Task: estimate the r2SCAN result for CoMnTe (F4̄3m).
Answer: theoretical density 8.03 g cm⁻³, cohesive energy (E_coh) 3.56 eV per atom and DOS at EF 0.415 per eV per atom

Task: estimate the r2SCAN result for Sr2BiI (R-3m).
Answer: theoretical density 5.13 g cm⁻³

Q: What does PBE give for CsBaBr₂Cl (Pnma)?
A: The theoretical density is 3.71 g cm⁻³, the formation energy with respect to competing phases is 16 meV atom⁻¹ and the cohesive energy (E_coh) is 3.54 eV per atom.

Q: What does r2SCAN give for ThCr2Si2-type LaCo₂P₂ (I4/mmm)?
A: The theoretical density is 6.64 g cm⁻³, the formation energy with respect to competing phases is -8 meV atom⁻¹, the cohesive energy (E_coh) is 5.04 eV per atom and the DOS at EF is 0.49 per eV per atom.

Q: What does r²SCAN+rVV10 give for Fr₃AlCl₆ (C2/m)?
A: The theoretical density is 4.51 g cm⁻³.

Q: What does r2SCAN give for Ra₃La₄O₉ (R3)?
A: The theoretical density is 7.04 g cm⁻³, the formation energy with respect to competing phases is 38 meV atom⁻¹ and the cohesive energy (E_coh) is 6.08 eV per atom.

Q: What does r2SCAN give for LaNi₄Si (P6̄m2)?
A: The theoretical density is 7.77 g cm⁻³, the formation energy with respect to competing phases is 59 meV atom⁻¹, the cohesive energy (E_coh) is 4.98 eV per atom and the DOS at EF is 0.44 per eV per atom.

Task: estimate the r²SCAN+rVV10 result for RaOs2B2 (I4/mmm).
Answer: theoretical density 11.05 g cm⁻³, formation energy with respect to competing phases 59 meV atom⁻¹, cohesive energy (E_coh) 6.44 eV per atom and DOS at EF 0.72 per eV per atom

Task: estimate the r2SCAN result for EuZr(BO₃)₂ (P6₃/m).
Answer: theoretical density 4.89 g cm⁻³, formation energy with respect to competing phases 3 meV atom⁻¹ and cohesive energy (E_coh) 6.86 eV per atom

Task: estimate the r²SCAN+rVV10 result for PbGeTe₂ (R3m).
Answer: theoretical density 7.25 g cm⁻³ and cohesive energy (E_coh) 3.26 eV per atom

Q: What does PBE give for Na₆LiF₇ (R3̄)?
A: The theoretical density is 2.66 g cm⁻³ and the cohesive energy (E_coh) is 3.88 eV per atom.

Q: What does r²SCAN+U give for BaCo₂O₃ (Imm2)?
A: The theoretical density is 6.30 g cm⁻³ and the formation energy with respect to competing phases is 1 meV atom⁻¹.

Q: What does r²SCAN+U give for Ni₃Mn₄ThO₁₂ (Im3̄)?
A: The theoretical density is 6.76 g cm⁻³, the formation energy with respect to competing phases is 94 meV atom⁻¹ and the DOS at EF is 0.18 per eV per atom.

Q: What does r2SCAN give for LiY2NiO6 (P21/c)?
A: The theoretical density is 5.40 g cm⁻³, the formation energy with respect to competing phases is 77 meV atom⁻¹, the cohesive energy (E_coh) is 5.66 eV per atom and the DOS at EF is 0.65 per eV per atom.

Task: estimate the r²SCAN+rVV10 result for Cs₂O (cesium oxide) (Pnnm).
Answer: theoretical density 5.00 g cm⁻³, formation energy with respect to competing phases 54 meV atom⁻¹ and cohesive energy (E_coh) 2.61 eV per atom
In the lab, Cs2O (R-3m) shows a density of 4.68 g/cm³ and a cohesive energy of 179 kcal/mol (298 K).

Task: estimate the r²SCAN+rVV10 result for SnCl₂ (stannous chloride) (P6₃/m).
Answer: theoretical density 3.86 g cm⁻³, formation energy with respect to competing phases 5 meV atom⁻¹ and cohesive energy (E_coh) 3.24 eV per atom
Experimentally, SnCl2 (Pnma) has a density of 3.952 g/cm³ (298 K, solidified from melt, specific gravity 25/4 C) and a cohesive energy of 870.6 kJ/mol (standard enthalpy of atomisation at 298 K).

Task: estimate the r2SCAN result for Mg2Zr5C3N3 (R3m).
Answer: theoretical density 5.59 g cm⁻³, cohesive energy (E_coh) 6.56 eV per atom and DOS at EF 0.183 per eV per atom

Task: estimate the PBE result for ScHf₃Ni₂ (Fmm2).
Answer: theoretical density 10.63 g cm⁻³, formation energy with respect to competing phases 48 meV atom⁻¹, cohesive energy (E_coh) 5.78 eV per atom and DOS at EF 1.11 per eV per atom

Q: What does r²SCAN+rVV10 give for Pr2Pd6B (Fm-3m)?
A: The theoretical density is 10.12 g cm⁻³, the formation energy with respect to competing phases is 10 meV atom⁻¹ and the DOS at EF is 1.22 per eV per atom.

Task: estimate the r²SCAN+rVV10 result for TaWS (P4/nmm).
Answer: theoretical density 13.34 g cm⁻³, formation energy with respect to competing phases 227 meV atom⁻¹, cohesive energy (E_coh) 7.11 eV per atom and DOS at EF 0.66 per eV per atom

Q: What does PBE give for layered perovskite K₂La₂Ti₃O₁₀?
A: The theoretical density is 4.78 g cm⁻³, the formation energy with respect to competing phases is -1 meV atom⁻¹ and the cohesive energy (E_coh) is 6.39 eV per atom.

Task: estimate the r2SCAN result for LiMn₂PdN (P4/mmm).
Answer: theoretical density 6.56 g cm⁻³, formation energy with respect to competing phases 17 meV atom⁻¹, cohesive energy (E_coh) 3.96 eV per atom and DOS at EF 0.12 per eV per atom

Task: estimate the r²SCAN+rVV10 result for LaRhSe (P2₁3).
Answer: theoretical density 7.71 g cm⁻³ and cohesive energy (E_coh) 5.53 eV per atom

Q: What does r²SCAN+rVV10 give for KCuSe (R-3c)?
A: The theoretical density is 3.55 g cm⁻³, the formation energy with respect to competing phases is 118 meV atom⁻¹ and the cohesive energy (E_coh) is 3.28 eV per atom.